compound, space group, functional, result
NaCeSeS, "R3m, No. 160", r2SCAN+rVV10, electric field gradient Vzz at S -0.21 ×10²¹ V/m²; EFG asymmetry parameter η at the S site 0.00; magnitude of CQ(S) 0.351 MHz; highest ν_NQR(S) 0.175 MHz
La3AlTiSe7 (lanthanum aluminum titanium selenide), "P63, No. 173", r2SCAN+rVV10, electric field gradient Vzz at La -9.80 ×10²¹ V/m²; EFG asymmetry parameter η at the La site 0.28; magnitude of CQ(La) 48.8 MHz; highest ν_NQR(La) 10.4 MHz; electric field gradient Vzz at Al 0.21 ×10²¹ V/m²; EFG asymmetry parameter η at the Al site 0.27
intermetallic Ca3RhAu2, "Pnma, No. 62", r2SCAN meta-GGA, electric field gradient Vzz at Rh 5.59 ×10²¹ V/m²; EFG asymmetry parameter η at the Rh site 0.37
Y4Ge3S12, "R3c, No. 161", r2SCAN meta-GGA, electric field gradient Vzz at Ge 4.87 ×10²¹ V/m²; EFG asymmetry parameter η at the Ge site 0.71; magnitude of CQ(Ge) 23.1 MHz; highest ν_NQR(Ge) 3.68 MHz
intermetallic ScNi4Rh, "F-43m, No. 216", r2SCAN meta-GGA, electric field gradient Vzz at Sc 0.00 ×10²¹ V/m²; electric field gradient Vzz at Ni 0.79 ×10²¹ V/m²; EFG asymmetry parameter η at the Ni site 0.00; magnitude of CQ(Ni) 3.09 MHz; highest ν_NQR(Ni) 1.55 MHz; electric field gradient Vzz at Rh 0.00 ×10²¹ V/m²
intermetallic MgAuZn, "I4mm, No. 107", r2SCAN meta-GGA, electric field gradient Vzz at Mg -0.41 ×10²¹ V/m²; EFG asymmetry parameter η at the Mg site 0.00; magnitude of CQ(Mg) 1.96 MHz; highest ν_NQR(Mg) 0.588 MHz; electric field gradient Vzz at Zn -2.34 ×10²¹ V/m²; EFG asymmetry parameter η at the Zn site 0.00
intermetallic LaYIr2Al, "Imm2, No. 44", r2SCAN meta-GGA, electric field gradient Vzz at La -8.37 ×10²¹ V/m²; EFG asymmetry parameter η at the La site 0.73; magnitude of CQ(La) 41.7 MHz; highest ν_NQR(La) 8.43 MHz; electric field gradient Vzz at Y -6.61 ×10²¹ V/m²; EFG asymmetry parameter η at the Y site 0.49
RbAgTc2O8 (rubidium silver technetium oxide), "C2/m, No. 12", r2SCAN meta-GGA, electric field gradient Vzz at Tc -2.82 ×10²¹ V/m²; EFG asymmetry parameter η at the Tc site 0.58; magnitude of CQ(Tc) 8.81 MHz; highest ν_NQR(Tc) 1.43 MHz
Hf3Nb2In3, Immm, r2SCAN meta-GGA, electric field gradient Vzz at Nb -2.44 ×10²¹ V/m²; EFG asymmetry parameter η at the Nb site 0.87; magnitude of CQ(Nb) 18.9 MHz; highest ν_NQR(Nb) 2.94 MHz
Ba2SrSi6O12N2, "P-3, No. 147", r2SCAN meta-GGA, electric field gradient Vzz at Ba 4.61 ×10²¹ V/m²; EFG asymmetry parameter η at the Ba site 0.00; magnitude of CQ(Ba) 26.3 MHz; highest ν_NQR(Ba) 13.1 MHz; electric field gradient Vzz at Sr 10.6 ×10²¹ V/m²; EFG asymmetry parameter η at the Sr site 0.00
intermetallic Y2Au3Al4Sn, "P-4m2, No. 115", r2SCAN meta-GGA, electric field gradient Vzz at Y 5.53 ×10²¹ V/m²; EFG asymmetry parameter η at the Y site 0.23; electric field gradient Vzz at Sn -15.2 ×10²¹ V/m²; EFG asymmetry parameter η at the Sn site 0.00
Ti10MnSb5, I422, r2SCAN meta-GGA, electric field gradient Vzz at Mn 2.83 ×10²¹ V/m²; EFG asymmetry parameter η at the Mn site 0.00; magnitude of CQ(Mn) 22.6 MHz; highest ν_NQR(Mn) 6.78 MHz
Rb2KCrI6 (rubidium potassium chromium iodide), "R-3, No. 148", r2SCAN+U+rVV10, electric field gradient Vzz at I 38.9 ×10²¹ V/m²; EFG asymmetry parameter η at the I site 0.08; magnitude of CQ(I) 648 MHz; highest ν_NQR(I) 194 MHz
C20H24CuN18O8, "P-1, No. 2", r2SCAN+rVV10, electric field gradient Vzz at Cu -16.7 ×10²¹ V/m²; EFG asymmetry parameter η at the Cu site 0.13; magnitude of CQ(Cu) 88.7 MHz; highest ν_NQR(Cu) 44.5 MHz
Li4CoH6 (lithium cobalt hydride), "P4/mnc, No. 128", r2SCAN meta-GGA, electric field gradient Vzz at Li -0.27 ×10²¹ V/m²; EFG asymmetry parameter η at the Li site 0.03; magnitude of CQ(Li) 0.257 MHz; highest ν_NQR(Li) 0.129 MHz; electric field gradient Vzz at Co -0.48 ×10²¹ V/m²; EFG asymmetry parameter η at the Co site 0.00
TlCeVCl6, P-31c, r2SCAN+U+rVV10, electric field gradient Vzz at Tl -2.17 ×10²¹ V/m²; EFG asymmetry parameter η at the Tl site 0.00; electric field gradient Vzz at V -0.27 ×10²¹ V/m²; EFG asymmetry parameter η at the V site 0.00; magnitude of CQ(V) 0.344 MHz; highest ν_NQR(V) 0.074 MHz